## Ti3Ba3H2O7 (space group P4/mmm, #123)
r2SCAN results
remark: the magnetic order is undecided
total magnetic moment per formula unit: 0.25 μB

## AgBi12In19O48 (space group P1)
r2SCANh results
total magnetic moment per formula unit: 0.00 μB